Simulation summary

compound & symmetry & system & theory & remark & result & measured \\
\hline
triclinic RbTlHg$_2$Br$_8$ & No. 2 & - & r2SCAN+rVV10 & - & Bader volume averaged over Rb sites 30.0 Å^3; Bader volume averaged over Tl sites 19.6 Å^3; Bader volume averaged over Hg sites 24.4 Å^3; Bader volume averaged over Br sites 37.6 Å^3 & - \\
trigonal Rb$_2$GdYO$_4$ & No. 164 & - & DFT (r2SCAN) & - & conduction-band density-of-states effective mass 1.5 m₀; effective density of states for electrons at room temperature 4.7e+19 cm⁻³; energy difference from the first conduction band to the next with the same spin 0.06 eV; effective mass of a hole (m*$_h$) 4.2 m₀; valence-band density-of-states effective mass 7.1 m₀; N$_v$ at room temperature 4.8e+20 cm⁻³ & - \\
10H-SiC & P3m1 & - & hybrid DFT (HSE06) & - & computed min. direct gap 4.12 eV; crystal density 3.24 g/cc; ΔE vs. competing phases -276 meV/atom & SiC (4H, P63mc): density 3.21 g/cm³; SiC (cubic, F-43m): smallest direct gap 6.0 eV (300 K) \\
Ca4NiO6 & R-3c & - & r2SCAN+U with spin–orbit coupling & The holes are so heavy that they may hop rather than move in bands, which the calculation assumes & Seebeck coefficient along a at zero doping and T = 900 K -735 uV/K; intrinsic S$_{cc}$(900 K) -477 uV/K & - \\
KBaRhO3 & C2/m & - & DFT (r2SCAN) & - & electric field gradient V$_{zz}$ at K 1.05 ×10²¹ V/m²; η of the EFG at K 0.97; K quadrupolar coupling constant C$_Q$ (absolute value) 1.54 MHz; highest zero-field quadrupole resonance frequency of the K nuclei 0.880 MHz; electric field gradient V$_{zz}$ at Ba 4.93 ×10²¹ V/m²; η of the EFG at Ba 0.81 & - \\
NaZn4P3 & R-3m & - & DFT (r2SCAN) & - & electron effective mass m* 0.30 m₀ & - \\
Ba6As2IBr3 & C2/m & - & r2SCAN+rVV10 & - & d$_{NN}$(Ba–As) 3.15 Å; d$_{NN}$(Ba–Br) 3.28 Å; d$_{NN}$(Ba–I) 3.44 Å & - \\
trigonal Ba$_2$SrO$_3$ & No. 164 & negative charge carriers (e⁻) & r2SCAN with spin–orbit coupling & - & thermoelectric power at 900 K and a carrier density of 1e+18 cm⁻³ -661 uV/K; thermoelectric power at 900 K and a carrier density of 1e+19 cm⁻³ -463 uV/K; thermoelectric power at 900 K and a carrier density of 1e+20 cm⁻³ -269 uV/K; thermoelectric power at 900 K and a carrier density of 1e+21 cm⁻³ -101 uV/K & - \\
rhombohedral LaSmTh$_2$O$_6$ & No. 166 & - & r2SCAN0 & - & crystal density 8.67 g/cc; ΔE vs. competing phases 48 meV/atom & - \\
orthorhombic FeCuB$_2$ & No. 44 & - & DFT (LDA) & - & computed band-gap energy 0.00 eV & - \\
triclinic CaCoP$_2$O$_7$ & No. 2 & at 300 K & r2SCAN+U & - & lattice heat conductivity 2.0 W/mK; monoisotopic lattice thermal conductivity 2.0 W/mK; lattice thermal conductivity at a grain size of 100 nm 1.8 W/mK; lattice component of thermal diffusivity 0.83 mm²/s; C$_V$ 2.40 MJ/(m³ K); mode-heat-capacity-weighted average anharmonic linewidth as a percentage of frequency 3.5 & - \\
higher manganese silicide Mn$_4$Si$_7$ & - & V$_{\mathrm{Mn}}^{0}$ defect, site 4i at 0 0.5 0.31, Mn-rich & DFT (r2SCAN) & - & formation energy before relaxation 3.01 eV; change in total magnetization 3 Bohr magnetons & - \\
monoclinic Mg$_2$PdZn$_2$ & No. 15 & - & DFT (r2SCAN) & - & Bader volume averaged over Mg sites 6.3 Å^3; Bader volume averaged over Pd sites 28.4 Å^3; Bader volume averaged over Zn sites 20.8 Å^3 & - \\
tetragonal Hf$_3$Pd$_2$Cu & No. 123 & - & DFT (r2SCAN) & - & Cu quadrupolar coupling constant C$_Q$ (absolute value) 12.5 MHz; highest zero-field quadrupole resonance frequency of the Cu nuclei 6.24 MHz & - \\
Ni & - & -1.5% uniaxial strain along [111] & DFT (PBEsol) & - & electronic density of states near the Fermi level (within about 0.2 eV) 1.669 states/eV per atom; mean Fermi velocity ⟨v$_F$⟩ 2.812 10⁵ m/s; spin polarization ratio near the Fermi energy -79.80 %; largest single-site spin moment (m$_{max}$) 0.598 Bohr magnetons; energy relative to the unstrained structure 2.659 meV/atom; uniaxial tensile stress (negative in compression) -5.484 GPa & unstrained Ni (fcc, Fm-3m): ordered moment 0.6 μB (for Ni, 0 K, neutron diffraction) \\
LaCuO3 & R-3c & - & DFT (r2SCAN) & - & bulk modulus B$_0$ 176 GPa & - \\
cubic TiFeCoGa & No. 216 & - & DFT (r2SCAN) & - & bulk/shear modulus ratio 1.56; longitudinal speed of sound 7.01 km s⁻¹; v$_t$ 4.12 km s⁻¹; Debye sound velocity v$_D$ 4.57 km s⁻¹; Debye temperature θ$_D$ 595 K; glass limit of κ$_{lat}$ 1.6 W/mK & - \\
cubic BaSr$_3$O$_4$ & No. 221 & - & PBE0 & - & heat of formation -2.70 eV/atom & - \\
rhombohedral Ti$_2$PTe & No. 160 & - & DFT (r2SCAN) & - & shear modulus of elasticity 66.7 GPa; Young's modulus E 166 GPa; Poisson's ratio σ 0.24; crystal density 5.73 g/cc; hydrostatic bulk modulus 108 GPa; universal anisotropy 0.21 & - \\
rhombohedral AgBi$_2$SbO$_6$ & No. 146 & - & DFT (r2SCAN) & - & phonon frequency ω of the mode with the highest Raman intensity 160 1/cm; % of total integrated Raman intensity in the dominant peak 22; differential Raman cross section per unit volume of the strongest line 530 ×10⁻⁹ per cm per sr; sum of the scattering efficiencies of all Raman lines 2500 ×10⁻⁹ per cm per sr; average ion-clamped dielectric constant 5.51 & - \\
chalcopyrite AgAlSe$_2$ & No. 122 & -1% uniaxial strain along [001] & hybrid DFT (HSE06) & - & min. optical phonon freq. at Γ (imag. as negative) 32.67 1/cm & - \\
CaB3O5(OH) & Pna21 & - & DFT (r2SCAN) & - & vibrational frequency with the highest IR intensity 936 1/cm; integrated intensity of the strongest infrared absorption band 1197 km/mol; total IR intensity 9559 km/mol; highest polar LO phonon frequency 3607 1/cm & - \\
orthorhombic W$_3$V & No. 65 & - & HISS & - & min. optical phonon freq. at Γ (imag. as negative) 107.2 1/cm & - \\
K2MgB4N4H20 & I41/a & holes & HSE06 with spin–orbit coupling & The holes are so heavy that they may hop rather than move in bands, which the calculation assumes & maximum PF/τ at room temperature 8.8 ×10¹⁰ W/(m K² s); maximum PF/τ at 600 K 9.5 ×10¹⁰ W/(m K² s); maximum PF/τ at 900 K 9.7 ×10¹⁰ W/(m K² s) & - \\
monoclinic C$_{18}$H$_8$F$_2$S$_2$ & No. 14 & - & hybrid DFT (HSE06) & - & computed min. direct gap 3.16 eV; computed band gap including spin-orbit coupling 3.16 eV & - \\
monoclinic CdSiAsP & No. 9 & In$_{\mathrm{Cd}}$ defect & r2SCAN with HSE06 band edges & - & (0/+) thermodynamic transition level above the valence band edge 1.79 eV; (0/+) thermodynamic transition level below the conduction band edge 0.03 eV & - \\
rhombohedral Hf$_3$Zr$_3$TiN$_8$ & No. 166 & - & DFT (r2SCAN) & - & computed band-gap energy 0.00 eV & - \\
CoMnO3 & R-3 & (10-14) surface, ending in O over 2 O, from the bulk band edges & hybrid DFT (HSE06) & - & surface EA 4.87 eV & - \\
ζ-Nb$_2$O$_5$ & - & - & DFT (r2SCAN) & - & hole effective mass in the Fröhlich model 4.2 m₀; electron Fröhlich mass 1.6 m₀ & - \\
SrO$_2$(001) [I4/mmm]/HfO$_2$(001) [Pbca] & - & - & r2SCAN+rVV10 & - & work of separation W$_{sep}$ 1.46 J m⁻²; minimum interfacial distance 2.19 Å; dipole-induced potential shift at the interface -2.91 eV & - \\
hexagonal Y$_3$RhGa$_3$Ge$_2$ & No. 189 & - & DFT (r2SCAN) & - & interband contribution to ε$_2$ at 3 eV 19; interband contribution to ε$_2$ at 5 eV 8.7 & - \\
tetragonal Sr$_2$Cu$_4$BiSb$_3$ & No. 115 & - & DFT (r2SCAN) & - & mean imaginary dielectric constant ε₂ due to interband transitions at wavelengths of 800 to 2500 nm 12 & - \\